First-principles data

formula; symmetry; method; result
MnVCl6; P1; HSE; computed minimum direct energy gap 1.53 eV
C2H9NO6P2; P-1; HSE; "computed minimum direct energy gap 7.60 eV; computed band gap with SOC 7.53 eV"